Computed values

Tl2TiCl6 (Fm-3m)
functional: r²SCAN+rVV10
energy above the convex hull: 0.0 meV per atom
atomization energy per atom: 3.62 eV per atom
ρ: 4.86 g/cm³
E_form (SOC): -1.632 eV per atom
observed: formation enthalpy = -1330 kJ/mol

Sm2Ti2O5S2 (I4/mmm)
functional: r2SCAN
remark: 4f levels left out
energy above the convex hull: 0.0 meV per atom
ρ: 5.33 g/cm³

Rb3Ag2NpBr9 (P-3m1)
functional: r²SCAN+rVV10
energy above the convex hull: 47 meV per atom
atomization energy per atom: 3.27 eV per atom
ρ: 4.61 g/cm³
E_form (SOC): -1.454 eV per atom

ordered MoSe0.5S1.5 (P-6m2)
functional: r²SCAN+rVV10
energy above the convex hull: 9 meV per atom
atomization energy per atom: 4.91 eV per atom
ρ: 5.44 g/cm³

Cs2NaIrF6 (Fm-3m)
functional: r2SCAN
energy above the convex hull: 0.0 meV per atom
atomization energy per atom: 4.03 eV per atom
ρ: 5.90 g/cm³
E_form (SOC): -2.555 eV per atom

YZn3As3 (P63/mmc)
functional: r2SCAN
energy above the convex hull: 0.0 meV per atom
atomization energy per atom: 3.13 eV per atom
ρ: 5.67 g/cm³

ordered BaHf0.5Ti0.5N2 (P4mm)
functional: r2SCAN
energy above the convex hull: 6 meV per atom
atomization energy per atom: 5.83 eV per atom
ρ: 6.83 g/cm³
E_form (SOC): -1.544 eV per atom

Li2LaNpF8 (I-4)
functional: r²SCAN+U
energy above the convex hull: 49 meV per atom
ρ: 5.52 g/cm³